formula; symmetry; system; theory; result
hexagonal SrNiO3; -; -; HSE06+BSE; energy of the first bright exciton 2.809 eV
LiScNiGa; F-43m; -; r2SCAN; bulk modulus B0 98 GPa
Zn5TeSe4; I-4; -; LDA; "density 5.67 g/cm3; ΔE vs. competing phases 10 meV/atom"
(010) AgNiF5 surface; C2/c; terminated by half a plane of F over 3 F, from the bulk band edges; HSE06; VBM depth below vacuum 9.65 eV